{"formula": "SnMnBa₂O₆", "sg": "Fm3̄m, No. 225", "xc": "r2SCAN+U", "n-type DOS effective mass [m₀]": 0.44, "CB effective density of states at 300 K [cm⁻³]": 7.3e+18, "separation between the lowest conduction band and the next one of the same spin [eV]": 0.74, "effective mass of holes [m₀]": 1.9, "hole density-of-states effective mass [m₀]": 4.1, "effective density of states in the valence band at 300 K [cm⁻³]": 2.1e+20}
{"formula": "OsEuSr₂O₆", "sg": "P2₁/c, No. 14", "xc": "r2SCAN meta-GGA", "volume per atom [Å³/atom]": 14}
{"formula": "Sn₆Rh₄Ba", "sg": "I4̄2m, No. 121", "xc": "r2SCAN meta-GGA", "shear modulus μ [GPa]": 54.0, "Young's modulus E [GPa]": 139, "Poisson coefficient": 0.28, "density ρ [g/cc]": 8.63, "bulk modulus of elasticity [GPa]": 106, "universal elastic anisotropy index": 0.78}
{"formula": "NaClO₄·2H₂O", "sg": "P1̄, No. 2", "xc": "r2SCAN+rVV10", "bulk modulus B [GPa]": 19}
{"formula": "ScPt6Sn", "sg": "P4/mmm", "xc": "r2SCAN meta-GGA", "reflectance (λ = 450 nm) [%]": 66, "reflectance (λ = 550 nm) [%]": 56, "reflectance (λ = 633 nm) [%]": 58, "reflectance (λ = 650 nm) [%]": 59}
{"formula": "MgPb₂GeSe₃S", "sg": "Pmm2, No. 25", "xc": "MN15", "calculated electronic band gap [eV]": 2.1}
{"formula": "Ti4CN2", "sg": "Cmmm", "case": "spin-orbit: if heavy", "xc": "r2SCAN with the coupling to phonons", "electronic heat capacity coefficient calculated with r2SCAN, after any correction for spin-orbit interaction [mJ/(mol K²)]": 6.61}
{"formula": "Li₄Be₃P₃O₁₂Br sodalite", "xc": "r2SCAN meta-GGA", "remark": "signs depend on the cell's orientation", "linear EO (Pockels) coefficient r41 [pm/V]": -0.36}
{"formula": "C₁₇H₁₆ClNO", "sg": "P2₁, No. 4", "xc": "r2SCAN+rVV10", "energy above the ground-state hull [meV atom⁻¹]": 199, "atomisation energy per atom [eV/atom]": 5.02, "density ρ [g/cc]": 1.37}
{"formula": "InSiTe₃", "sg": "P3̄1m, No. 162", "case": "neutral Te vacancy (VTe), Te-rich conditions", "xc": "r2SCAN+rVV10", "defect formation energy without geometry optimisation [eV]": 2.29, "change in total magnetic moment [μ_B]": 0.0}
{"formula": "Ni₂AgS₄", "sg": "Fd3̄m, No. 227", "xc": "r2SCAN meta-GGA", "σ_abs/V for a small spherical nanoparticle in water at λ = 400–700 nm [μm²/μm³]": 21, "σ_abs/V for a small spherical nanoparticle in water at λ = 700–1350 nm [μm²/μm³]": 6.9}
{"formula": "TlCaNaGe", "sg": "F4̄3m, No. 216", "xc": "rev-vdW-DF2", "softest optical mode frequency at q = 0 (negative if unstable) [1/cm]": 50.07}